First-principles data

DFT-PBEsol run on trigonal SrGaP (P3m1) finished: ΔE_f = -0.71 eV/atom